DFT results

Crystal; Space group; Theory; Volume [Å³ per atom]
LiTlFe2I8; #12; r2SCAN+U+rVV10; 39.5